- BaLaNiO$_{6}$Sb (space group Cm): GAM (remark: another spin order may be lower) total magnetic moment per formula unit 2.0 μB
- BFe$_{14}$Y$_{2}$ (space group P4$_{2}$/mnm): RPBE total magnetic moment per formula unit 31.56 μB
- RuSe$_{6}$Sn$_{2}$ (space group I4/mmm): r2SCAN+rVV10 total magnetic moment per formula unit 0.00 μB
- Li$_{2}$HfF$_{6}$ (lithium hexafluorohafnate) (space group P$\bar{3}$1m): r2SCAN0 total magnetic moment per formula unit 0.00 μB
- Li$_{3}$Se$_{4}$Ta (space group I$\bar{4}$3m): r2SCAN+rVV10 total magnetic moment per formula unit 0.00 μB
- MnCd2S3 (space group I-4m2): DFT (PBE) total magnetic moment per formula unit 0.00 μB
- Ho3N2Se (space group P-3m1): DFT (r2SCAN) (remark: 4f moments left out) total magnetic moment per formula unit 0.00 μB
- MgNiNpO$_{6}$ (space group C2/c): r2SCAN+U total magnetic moment per formula unit 0.00 μB
- Ag$_{2}$GeMnS$_{4}$ (space group I$\bar{4}$): HLE17 total magnetic moment per formula unit 0.00 μB
- HfS$_{2}$Se$_{2}$V (space group P$\bar{3}$m1): rVV10+SOC (remark: another spin order may be lower) total magnetic moment per formula unit 1.04 μB
- TlTa2O4F3 (space group I4/mcm): r2SCAN+rVV10 total magnetic moment per formula unit 0.00 μB
- Ge$_{4}$ScTi (space group Amm2): r2SCAN+rVV10 total magnetic moment per formula unit 0.00 μB
- LaOBr (lanthanum oxybromide) (space group P4/nmm): DFT (r2SCAN) total magnetic moment per formula unit 0.00 μB
- CeHSe (space group P6$_{3}$/mmc): DFT (PBEsol) total magnetic moment per formula unit 0.98 μB
- Na3CrF6 (space group P21/c): r2SCAN+U (remark: the magnetic order is undecided) total magnetic moment per formula unit 3.0 μB
- Mn3InC (space group Pm-3m): AM05 (remark: other calculations of this phase find no net moment) total magnetic moment per formula unit 4.21 μB
- CaN$_{3}$W (space group C2/m): DFT (r2SCAN) total magnetic moment per formula unit 0.00 μB
- AgInSb$_{2}$Se$_{4}$Te$_{2}$Tl$_{2}$ (space group C2/m): DFT (r2SCAN) total magnetic moment per formula unit 0.00 μB
- Cu$_{5}$Li$_{2}$O$_{14}$Si$_{4}$ (space group P$\bar{1}$): r2SCAN+U total magnetic moment per formula unit 0.00 μB
- As$_{2}$Mn$_{2}$Sr (space group P$\bar{3}$m1): rev-vdW-DF2 (remark: in its own antiferromagnetic order) total magnetic moment per formula unit 0.00 μB
- C$_{4}$Co (space group P$\bar{3}$m1): r2SCAN+rVV10 (remark: the magnetic order is undecided) total magnetic moment per formula unit 1.62 μB
- hexagonal LiSrPO4 (space group P63): hybrid DFT (HSE06) total magnetic moment per formula unit 0.00 μB
- H$_{2}$O$_{4}$SiZn (space group Pc): r2SCAN+D4 total magnetic moment per formula unit 0.00 μB
- Cl$_{2}$F$_{2}$W (space group Immm): r2SCAN+rVV10 total magnetic moment per formula unit 0.00 μB
- In2FeF4 (space group I4/mmm): DFT (PBEsol) (remark: other calculations of this phase find no net moment) total magnetic moment per formula unit 4.01 μB
- GePt$_{2}$Te (space group P3m1): DFT (r2SCAN) total magnetic moment per formula unit 0.00 μB
- Al$_{4}$CaH$_{5}$MnO$_{20}$P$_{3}$Si (space group C2/m): r2SCAN+U total magnetic moment per formula unit 0.00 μB
- Sr4MnCuO6 (space group C2/m): DFT (PBEsol) (remark: another spin order may be lower) total magnetic moment per formula unit 4.00 μB
- KBa2Bi2O7 (space group I4mm): r2SCAN+rVV10 total magnetic moment per formula unit 0.00 μB
- CoIr$_{3}$ (space group P$\bar{6}$m2): DFT (r2SCAN) total magnetic moment per formula unit 0.00 μB
- Fe$_{5}$Pb (space group P$\bar{3}$m1): optB88-vdW (remark: another spin order may be lower) total magnetic moment per formula unit 11.59 μB
- Be$_{2}$Co$_{3}$V (space group Cmcm): DFT (r2SCAN) total magnetic moment per formula unit 0.03 μB